Simulation summary

Crystal; Symmetry; Theory; Result
SrPtAl2Si; Fmm2; SG4; "unit cell volume (Z = 4) 385.4 Å³; volume per atom 19.27 Å³"
Ba6SrBi3F8; P4/mmm, tetragonal; PBEsol; cell volume (Z = 1) 453.6 Å³
CsAgHfF6; P312; PET-OMat-S (machine-learned potential); "conventional cell volume (Z = 1) 204.9 Å³; volume per atom 22.76 Å³"
cubic ScN; -; TPSS; "volume of the conventional unit cell 91.79 Å³; number of atoms in the cell 8; volume per atom 11.47 Å³"
TlAlF4; C2/c, monoclinic; r2SCAN+rVV10; "cell volume 318.7 Å³; number of formula units Z 4"
CuAgAuZn2; Cmcm, orthorhombic; r2SCAN; "unit cell volume 295.4 Å³; number of atoms in the cell 20"
Zr2RuSi2; Immm, orthorhombic; r2SCAN; "cell volume V 167.2 Å³; number of formula units Z 2"
MgZnGa4O8; F-43m; SevenNet-0+D3(BJ) (machine-learned potential); "unit cell volume 593.4 Å³; number of formula units Z 4; volume per atom 10.60 Å³"
Pm8Al3N6; P2/m, monoclinic; r2SCAN; "conventional cell volume (17 atoms) 317.4 Å³; volume per atom 18.67 Å³"
YAgTa2Te6; P-1; r2SCAN+rVV10; "unit-cell volume 1697 Å³; number of atoms in the cell 60"
Sr3Bi2O8; R-3m, rhombohedral; PET-OMAD-S (machine-learned potential); "unit cell volume (hexagonal axes) 650.8 Å³; number of atoms in the cell 39"
Ba3SrHf2Se8; Pm, monoclinic; r2SCAN; "unit cell volume 464.8 Å³; number of formula units Z 1"
ordered Ba0.8Sr0.2Cl2; I4/m, tetragonal; r2SCAN+rVV10; "cell volume V 942.3 Å³; number of atoms in the cell 30"
TaNb6Al; Pm-3, cubic; r2SCAN; "unit-cell volume 143.1 Å³; number of formula units Z 1; volume per atom 17.89 Å³"
PbZnSSe; P3m1, trigonal; PBEsol; "unit cell volume 215.0 Å³; number of formula units Z 2"
TiMoNi2Al4; Pmm2; PBEsol; "cell volume 109.6 Å³; number of formula units Z 1; volume per atom 13.70 Å³"
NbZrN2; P-6m2, hexagonal; LDA; "cell volume 43.97 Å³; number of formula units Z 1"
N2S3O; P1, triclinic; r2SCAN+D4; "volume of the conventional unit cell 232.1 Å³; number of formula units Z 2; volume per atom 19.34 Å³"
CaCo2SiGe; Fmm2; HSE06; "volume of the unit cell 304.8 Å³; number of atoms in the cell 20; volume per atom 15.24 Å³"
BaZnW2Te6; P-1, triclinic; r2SCAN; "volume of the unit cell 2616 Å³; number of atoms in the cell 80"
InRu2O6; P4_2/mnm, tetragonal; r2SCAN; "volume of the conventional unit cell 203.0 Å³; number of atoms in the cell 18; volume per atom 11.28 Å³"
NaLiSrSiO4; I-4, tetragonal; OFR2; "cell volume V (Z = 2) 189.6 Å³; volume per atom 11.85 Å³"
Mg3InSn2; C2/c, monoclinic; r2SCAN; "unit-cell volume 580.1 Å³; number of formula units Z 4"
Y2ZrGeSe6; P-1, triclinic; HSE06+D3; "volume of the unit cell 933.6 Å³; number of formula units Z 4"
Ca2GeI6; R-3m, rhombohedral; PET-OMAD-S+D3(BJ) (machine-learned potential); unit cell volume (hexagonal axes, Z = 3) 932.1 Å³
CdHg4Se2S3; C2, monoclinic; r2SCAN; "conventional cell volume 547.4 Å³; number of formula units Z 2"
HgTiNSb; P3m1, trigonal; SevenNet-0 (machine-learned potential); unit-cell volume (Z = 1) 92.84 Å³
CuAlO2; P4_12_12, tetragonal; HSE06; "volume of the conventional unit cell 189.8 Å³; number of formula units Z 4; volume per atom 11.86 Å³"
La3PuBr12; P-6, hexagonal; PBEsol; "unit cell volume 475.7 Å³; number of formula units Z 1"
ScW2B4; Immm; r2SCAN+rVV10+SOC; "unit cell volume (Z = 2) 139.0 Å³; volume per atom 9.931 Å³"
C32H28N4NiO8; P-1; r2SCAN+rVV10; "unit cell volume 707.4 Å³; number of atoms in the cell 73"
Pd2CuAs; Fm-3m, cubic; HSE06; "volume of the conventional unit cell 229.7 Å³; number of atoms in the cell 16"